DFT results

According to r2SCAN meta-GGA, Mg2SiO4 (Fd-3m) has a unit cell volume (56 atoms) of 521.9 Å³ and a volume per atom of 9.320 Å³.